1. Ge1 Sc4 Te4 [C2/m, no. 12]: r²SCAN+rVV10 rms displacement along one axis at 0 K (Sc) 0.048 Å, rms displacement along one axis at 0 K (Ge) 0.040 Å, rms displacement along one axis at 0 K (Te) 0.038 Å
2. Ga2Nb3S6 [R32]: r²SCAN+rVV10 layer strain when freed 0.0 %, layer spacing in the crystal 7.79 Å, shortest contact between layers 3.47 Å
3. olivine-type Ca$_{2}$SiSe$_{4}$ (100), Ca-terminated, with 2 Se beneath, from the bulk band edges: r²SCAN+rVV10 surface ionization energy 6.57 eV
4. SrSiN2 [P21/c], C on N's site, site 4e at 0.28 0.73 0.12: r²SCAN with HSE06 band edges zero phonon line (electron capture at charge 0) 2.53 eV, relaxation energy (electron capture at charge 0) 0.76 eV, mean phonon energy (electron capture at charge 0) 74 meV, lower bound on the Huang Rhys factor (electron capture at charge 0) 10.2, classical barrier to nonradiative capture (electron capture at charge 0) 1.03 eV, emission peak if radiative (electron capture at charge 0) 1.77 eV
5. Ge2 Pb2 S1 Te3 [R3m, no. 160]: HSE (remark: without LO-TO splitting) highest zone-center phonon frequency 205 cm-1
6. Pt1 S4 Sb1 [C2/m, no. 12]: r²SCAN+rVV10 interband ε2 (3 eV) 17, interband ε2 (5 eV) 9.7
7. C1 Pd1 V2 [R-3m, no. 166]: r²SCAN interband ε2 (3 eV) 18, interband ε2 (5 eV) 11
8. Mg1 O6 Sr2 Te1 [I4/m, no. 87]: r²SCAN density 5.67 g/cm³, energy above competing phases -64 meV/atom, cohesive energy 5.01 eV/atom
9. C$_{6}$H$_{6}$N$_{4}$O [P2$_{1}$/c, no. 14]: r²SCAN+rVV10 energy above hull 262 meV/atom, cohesive energy 4.92 eV/atom, density 1.47 g/cm³
10. Al2 Ga2 Mg1 O8 Zn1 [Imm2, no. 44], neutral H interstitial, calculated in a cell of 28 atoms: GW (G₀W₀@r²SCAN) calculated widest gap near the Fermi level 3.257 eV, calculated gap between filled and empty levels 3.257 eV
11. C$_{16}$H$_{28}$N$_{2}$O$_{10}$PtS$_{4}$ [P-1, no. 2]: r²SCAN+rVV10 shifted to the HSE06 gap refractive index at long wavelengths 1.86, electronic permittivity 3.44, refractive index at 589 nm 2.10, birefringence at long wavelengths 0.465, birefringence at 589 nm 0.961, onset of direct absorption at 1 per μm 2.26 eV
12. Ag2 In1 Mg1 (111) [Fm-3m, no. 225], Ag-terminated, with Mg beneath: r²SCAN work function 3.92 eV
13. As3 Lu3 P2 Sb1 Sc3 [Cm, no. 8]: HSE12s volume 22.1 Å³/atom
14. Al2 Ga2 N3 P1 [P3m1, no. 156], (0001) biaxial strain, ε = +0.8%: PET-OMat-S (machine-learned potential) volume 13.2 Å³/atom
15. F6 Tl1 W1 [P-1, no. 2]: r²SCAN+U Curie Weiss temperature -0.17 K
16. tetragonal TaO$_{2}$(100)/rhombohedral perovskite LaCuO$_{3}$(10-14): r²SCAN+rVV10 work of separation 3.93 J/m², shortest distance across 1.80 Å, contact potential -0.777 eV
17. ScZr2Si2 [P4/mbm]: r²SCAN plasma frequency 2.51 eV, rms Fermi velocity 2.64 ×10⁵ m/s, resistivity times mean free path 21.8 ×10⁻¹⁶ Ω m², lowest plasma frequency 2.41 eV, highest plasma frequency 2.71 eV, resistivity times mean free path along best axis 18.9 ×10⁻¹⁶ Ω m²
18. Ga1 S6 Y3 [Cmc2$_{1}$, no. 36], Zr-for-Y substitution, Wyckoff position 4a (0, 0.1, 0): DD-RSH-CAM transition level above valence band (+1/0) 2.79 eV, transition level below conduction band (+1/0) 0.75 eV, transition level above valence band (0/-1) 2.96 eV, transition level below conduction band (0/-1) 0.58 eV
19. O2 Pd1 Po1 Rb5 [P4/mmm, no. 123]: r²SCAN+rVV10 shifted to the HSE06 gap refractive index at 589 nm (across c) 1.93, refractive index at 589 nm (along c) 2.10
20. chalcopyrite MgGeP$_{2}$(001)/cubic ZnSe(100): r²SCAN+rVV10 shortest distance across 2.31 Å
21. Br1 H1 I1 Pa1 [R3m, no. 160]: r²SCAN+rVV10 states at the Fermi level per eV per atom of its element (Pa 6d) 0.061, states at the Fermi level per eV per atom of its element (Pa 5f) 0.15, states at the Fermi level per eV per atom of its element (H 1s) 0.001, states at the Fermi level per eV per atom of its element (I 5p) 0.002, states at the Fermi level per eV per atom of its element (Br 4p) 0.001
22. monolayer WSSe (S side down) on a TiN(100) electrode: r²SCAN+rVV10 unrelaxed work of separation 0.658 J/m², spacing 2.971 Å, work function of the contact 2.860 eV, change of vacuum level on adding the sheet 0.645 eV
23. Ca1 O4 Zn3 [P-4m2, no. 115]: BLYP lowest optical phonon at the zone centre (negative if imaginary) 100.1 cm⁻¹
24. Au1 Ni4 [R-3m, no. 166]: r²SCAN density of states within about 0.2 eV of the Fermi level 1.131 states/eV per atom, spin polarisation near the Fermi level -74.25 %, largest spin moment on one atom 0.852 μB